DFT results

1. a-Hf–La–Si–O–N (27.8 at.% Hf, 6.4 at.% La, 3.4 at.% Si, 43.7 at.% O and 18.7 at.% N): r2SCAN+rVV10 (remark: a learned potential made the glass) Cahill-Pohl minimum thermal conductivity at 300 K 0.84 W/(m K), Cahill-Pohl minimum thermal conductivity at high temperature 0.92 W/(m K), longitudinal speed of sound 4.60 km/s, transverse speed of sound 2.39 km/s
2. β-Ga$_{2}$O$_{3}$ (space group No. 12), beryllium–hafnium defect pair (BeGa–HfGa): HSE06 binding energy (positive if they attract) (Be_Ga(0) + Hf_Ga(+1) → Be_Ga–Hf_Ga(+1)) 0.11 eV, binding energy (positive if they attract) (Be_Ga(-1) + Hf_Ga(+1) → Be_Ga–Hf_Ga(0)) 0.58 eV
3. Y4Cu6MnS10 (space group P-1): r2SCAN elastic constant (C44) 43.3 GPa, elastic constant (C55) 36.5 GPa, elastic constant (C66) 46.5 GPa, elastic constant (C14) 4.4 GPa, elastic constant (C15) 3.5 GPa, elastic constant (C16) 0.8 GPa
4. Sr$_{4}$Te$_{3}$S (space group No. 13), (10-1)-oriented surface, top layer Sr, then Sr$_{2}$Te$_{3}$S: r2SCAN+rVV10 theoretical gap at face 2.07 eV
5. Sc3CO2 (space group C2/m): the RPA on formation and cohesion (on r2SCAN's orbitals) formation energy by the RPA -2.52 eV per atom, cohesive energy by the RPA 6.49 eV per atom
6. Sc$_{3}$MgN (space group No. 8): r2SCAN magnetisation 0.16 T, spin polarisation at Fermi level 0.0 %
7. amorphous HfSiO4, electrons trapped by the film itself, mean over sites: HSE06 (remark: this method failed its lab check; a learned potential made the glass) effective correlation energy U (charge -1) -0.14 eV
8. Fe$_{2}$RuGa (space group No. 123): r2SCAN site moments (Fe) 2.97 μB, site moments (Ru) 0.84 μB, site moments (Ga) -0.10 μB
9. K$_{2}$HgZn$_{2}$Se$_{4}$ (space group No. 12): HSE06 theoretical least direct gap 1.49 eV, theoretical band gap with spin-orbit coupling 1.48 eV, theoretical least direct gap with spin-orbit coupling 1.48 eV
10. FeGe (space group No. 12), (510)-oriented surface: r2SCAN surface energy 1.3 J/m²
11. CTe$_{2}$ (space group No. 205): rVV10 lowest optical phonon at the zone centre (negative if imaginary) 19.24 cm⁻¹
12. Ag2TeCl6 (space group R-3), +1% biaxial strain in the (11-20) plane: HSE06+D3(BJ) theoretical smallest direct gap 3.596 eV
13. Rb$_{2}$Am$_{3}$O$_{6}$ (space group No. 12): r2SCAN states at the Fermi level per eV per atom of its element (Am 6d) 0.043, states at the Fermi level per eV per atom of its element (Am 5f) 0.90, states at the Fermi level per eV per atom of its element (O 2p) 0.14
14. rhombohedral Al$_{4}$C$_{3}$ (space group No. 166), +1% biaxial strain in the (10-10) plane: r2SCAN lowest optical phonon at the zone centre (negative if imaginary) 177.0 cm⁻¹, mean lattice thermal conductivity at 300 K 25.62 W/(m K), lattice thermal conductivity across the c axis at 300 K 26.38 W/(m K), lattice thermal conductivity along the c axis at 300 K 24.09 W/(m K), mean lattice thermal conductivity at 300 K with a single isotope of each element 25.66 W/(m K)
15. alpha-Al2O3 (space group R-3c), C on Al's site next to Zr on Al's site: HSE06 (remark: C_Al–Zr_Al(-2) has rearranged away from the named sites; the host may rearrange around C_Al–Zr_Al(-2); the host may rearrange around C_Al(-3)) binding energy (positive if they attract) (C_Al(-3) + Zr_Al(+1) → C_Al–Zr_Al(-2)) 2.66 eV
16. BaZn(CO3)2 (space group R3), (10-14) surface: r2SCAN+rVV10 surface energy 0.5 J/m²
17. TiSi2C3 (space group Pmm2): r2SCAN (remark: without LO-TO splitting) highest zone-center phonon frequency 840 cm⁻¹
18. Pd2PtBi4 (space group C2/m): r2SCAN+rVV10 interband ε2 (0.5 eV) 85, interband ε2 (0.75 eV) 71, interband ε2 (1 eV) 61, interband ε2 (1.25 eV) 41, interband ε2 (1.5 eV) 31, interband ε2 (2 eV) 20
19. CuMnP$_{2}$S$_{6}$ (space group No. 5): r2SCAN+rVV10 barrier to sliding 1.29 meV/Å², barrier to sliding, at the harder gap if there are two 1.29 meV/Å²
20. MnBO$_{3}$ (space group No. 15): r2SCAN+U mean on site force constant (Mn) 300 N/m, mean on site force constant (B) 594 N/m, mean on site force constant (O) 334 N/m
21. AgHg$_{2}$InTe$_{4}$ (space group No. 121): HSE06 theoretical band gap 0.5 eV
22. SrBeSi (space group No. 194): r2SCAN, Reuss's bound at 300 K Reuss bulk modulus at 300 K by r2SCAN 56.5 GPa
23. Lu$_{2}$ZnO$_{4}$ (space group No. 12): r2SCAN isochoric specific heat at 298 K 0.294 J/(g K)
24. RhPt$_{7}$B$_{3}$ (space group No. 8): r2SCAN mean Bader charge (Rh) 0.07 e, mean Bader charge (Pt) -0.19 e, mean Bader charge (B) 0.42 e
25. Ti$_{4}$IrZn (space group No. 12): r2SCAN mean Bader basin volume (Ir) 24.2 Å³, mean Bader basin volume (Zn) 18.0 Å³
26. Sn$_{5}$(BF$_{4}$)F$_{9}$ (space group No. 14), indium substituting for tin (InSn), site 4e at 0.38 0.16 1.0, in the growth that favours it most: r2SCAN+rVV10 with HSE06 band edges formation energy with Fermi level at valence band top (charge +1) -0.84 eV, formation energy with Fermi level at valence band top (charge 0) 1.28 eV, formation energy with Fermi level at valence band top (charge -1) 3.05 eV
27. Ca$_{2}$ScMn$_{6}$Si$_{6}$ (space group No. 139): r2SCAN electrons per atom (filled shells, Sc 3d) 1.8, band centre from the Fermi level (filled shells, Sc 3d) -2.24 eV, electrons per atom (filled shells, Mn 3d) 5.7, band centre from the Fermi level (filled shells, Mn 3d) -3.03 eV, electrons per atom (filled shells, Si 3p) 3.5, band centre from the Fermi level (filled shells, Si 3p) -3.29 eV
28. Pt3Si (space group C2/m), electrons: r2SCAN with spin–orbit coupling (remark: The undoped crystal's own electrons and holes change the coefficient by 10 μV/K or more up to 10²¹ per cm³ at 300 K, up to 10²¹ at 600 K and up to 10²¹ at 900 K, and the second set's often at heavier doping and lower temperature too. Those values, of which some even have their sign reversed, hang on the overlap, and on giving electrons and holes the same relaxation time) Seebeck coefficient at 900 K (doping 1e+18 per cm³) 9 μV/K, Seebeck coefficient at 900 K (doping 1e+19 per cm³) 9 μV/K, Seebeck coefficient at 900 K (doping 1e+20 per cm³) 5 μV/K, Seebeck coefficient at 900 K (doping 1e+21 per cm³) -31 μV/K
29. K$_{2}$Au$_{4}$AsP (space group No. 7), 2 + 2 superlattice: PBEsol formation energy -0.3 eV per atom
30. Ba$_{2}$TeSe (space group No. 166): r2SCAN+rVV10 mean Bader charge (Ba) 1.43 e, mean Bader charge (Te) -1.40 e, mean Bader charge (Se) -1.45 e
31. amorphous NiP alloy (atomic ratio Ni:P = 76:24): r2SCAN (remark: a learned potential made the glass) density 7.989 g/cm³, mean coordination 11.647, mean bond length 2.452 Å, formation energy -0.338 eV/atom
32. MgPt$_{2}$Al$_{9}$ (space group No. 141): r2SCAN colour CIELAB (L*) 85, colour CIELAB (a*) 1, colour CIELAB (b*) -1, colour CIELAB (C*) 2